Compound  Space group  Method  Result
yttrium zinc telluride (Y₄ZnTe₃)  #65  r2SCAN+rVV10  imaginary part of the dielectric constant due to interband transitions at 3 eV 7.3; imaginary part of the dielectric constant due to interband transitions at 5 eV 8.9
Y-Pd-Au compound Y₂Pd₃Au₄  #12  r²SCAN  imaginary part of the dielectric constant due to interband transitions at 0.5 eV 52; imaginary part of the dielectric constant due to interband transitions at 0.75 eV 36; imaginary part of the dielectric constant due to interband transitions at 1 eV 30; imaginary part of the dielectric constant due to interband transitions at 1.25 eV 24; imaginary part of the dielectric constant due to interband transitions at 1.5 eV 16; imaginary part of the dielectric constant due to interband transitions at 2 eV 14
ordered Zn₂Ga₀.₅Al₂.₅  #12  r²SCAN  imaginary part of the dielectric constant due to interband transitions at 3 eV 4.7; imaginary part of the dielectric constant due to interband transitions at 5 eV 1.2
Hf3Rh2Ir  P-3m1  r²SCAN  imaginary part of the dielectric constant due to interband transitions at 0.5 eV 101; imaginary part of the dielectric constant due to interband transitions at 0.75 eV 43; imaginary part of the dielectric constant due to interband transitions at 1 eV 20; imaginary part of the dielectric constant due to interband transitions at 1.25 eV 15; imaginary part of the dielectric constant due to interband transitions at 1.5 eV 13; imaginary part of the dielectric constant due to interband transitions at 2 eV 7.0
Rh-Pt-Cu compound RhPt₂Cu₅  #139  r²SCAN  imaginary part of the dielectric constant due to interband transitions at 0.5 eV 121; imaginary part of the dielectric constant due to interband transitions at 0.75 eV 58; imaginary part of the dielectric constant due to interband transitions at 1 eV 38; imaginary part of the dielectric constant due to interband transitions at 1.25 eV 27; imaginary part of the dielectric constant due to interband transitions at 1.5 eV 22; imaginary part of the dielectric constant due to interband transitions at 2 eV 16
Sr2AgIn4Al3  P-4m2  r²SCAN  imaginary part of the dielectric constant due to interband transitions at 0.5 eV 32; imaginary part of the dielectric constant due to interband transitions at 0.75 eV 30; imaginary part of the dielectric constant due to interband transitions at 1 eV 25; imaginary part of the dielectric constant due to interband transitions at 1.25 eV 23; imaginary part of the dielectric constant due to interband transitions at 1.5 eV 26; imaginary part of the dielectric constant due to interband transitions at 2 eV 27
Hf-Au-Zn compound HfAu₂Zn  #194  r²SCAN  imaginary part of the dielectric constant due to interband transitions at 0.5 eV 15; imaginary part of the dielectric constant due to interband transitions at 0.75 eV 36; imaginary part of the dielectric constant due to interband transitions at 1 eV 31; imaginary part of the dielectric constant due to interband transitions at 1.25 eV 23; imaginary part of the dielectric constant due to interband transitions at 1.5 eV 15; imaginary part of the dielectric constant due to interband transitions at 2 eV 14
Cu-Zn compound Cu₇Zn  #225  r²SCAN  imaginary part of the dielectric constant due to interband transitions at 0.5 eV 53; imaginary part of the dielectric constant due to interband transitions at 0.75 eV 14; imaginary part of the dielectric constant due to interband transitions at 1 eV 6.1; imaginary part of the dielectric constant due to interband transitions at 1.25 eV 3.6; imaginary part of the dielectric constant due to interband transitions at 1.5 eV 2.3; imaginary part of the dielectric constant due to interband transitions at 2 eV 5.7